Simulation summary

* SbAl<sub>2</sub>B<sub>2</sub>As<sub>5</sub> in R3m, no. 160: MACE-MPA-0 (machine-learned potential) (remark: without LO-TO splitting) highest zone-center phonon 432 cm-1